DFT results

Calculations on Ba4Au in Cm with r2SCAN meta-GGA yield a magnetization of 0.019 T and a P(E_F) of 32 %.
With r2SCAN meta-GGA, we obtain for MgZr₂Ni₉ in P4/mmm a magnetization of 0.093 T and a P(E_F) of -67 %.
Calculations on CsMgPuTe3 in Cmcm with r2SCAN+rVV10 yield a magnetization of 0.25 T.
Calculations on Li₃Mn₂PuSe₆ in C2/m with r2SCAN meta-GGA yield a magnetization of 0.61 T and a P(E_F) of 100 %.
With r2SCAN+rVV10, we obtain for Sr₆AuN in C2/m a magnetization of 0.015 T and a P(E_F) of 9 %.
Calculations on Rb₂CePaSe₄ in P2/m with r2SCAN+rVV10 yield a magnetization of 0.14 T and a P(E_F) of 95 %.
Calculations on Cs₂MgU₂Se₆ in C2/m with r2SCAN+rVV10 yield a magnetization of 0.13 T and a P(E_F) of 100 %.
With r2SCAN meta-GGA, we obtain for La₂Ni₃Ga in P6₃/mmc a magnetization of 0.029 T and a P(E_F) of -18 %.
Calculations on CuGaRhO₄ in Imma with r2SCAN meta-GGA yield a magnetization of 0.16 T and a P(E_F) of -100 %.
With r2SCAN meta-GGA, we obtain for V₅CrFe₄ in P4/mmm a magnetization of 0.25 T and a P(E_F) of 16 %.
With r2SCAN+rVV10, we obtain for Rb₄LiPa₃S₈ in R-3m a magnetization of 0.11 T and a P(E_F) of 100 %.
Calculations on Na₂CoCl₆ in P2₁/c with r2SCAN+U yield a magnetization of 0.058 T.